Computed values

HSE06 run on Cs3Ce2SnS6 (C2/m) finished: magnitude of the largest Ce magnetic moment within atomic spheres = 0.99 Bohr magnetons, magnitude of the largest Sn magnetic moment within atomic spheres = 0.18 Bohr magnetons, magnitude of the largest S magnetic moment within atomic spheres = 0.10 Bohr magnetons
HSE06 run on Fe3O8 (No. 166) finished: magnitude of the largest Fe magnetic moment within atomic spheres = 3.90 Bohr magnetons, magnitude of the largest O magnetic moment within atomic spheres = 0.29 Bohr magnetons
HSE06 run on PaNa4F10 (No. 83) finished: magnitude of the largest F magnetic moment within atomic spheres = 0.48 Bohr magnetons
HSE06 run on Pa2CuTl2S6 (No. 12) finished: magnitude of the largest Pa magnetic moment within atomic spheres = 0.44 Bohr magnetons
HSE06 run on InGa2Br8 (C2/m) finished: magnitude of the largest In magnetic moment within atomic spheres = 0.33 Bohr magnetons
HSE06 run on BiAg2BaF8 (No. 31) finished: magnitude of the largest Ag magnetic moment within atomic spheres = 0.54 Bohr magnetons
HSE06 run on RuIn3Na4O8 (No. 166) finished: magnitude of the largest Ru magnetic moment within atomic spheres = 0.70 Bohr magnetons
HSE06 run on RbKRuO4 (P21/m) finished: magnitude of the largest Ru magnetic moment within atomic spheres = 0.83 Bohr magnetons, magnitude of the largest O magnetic moment within atomic spheres = 0.18 Bohr magnetons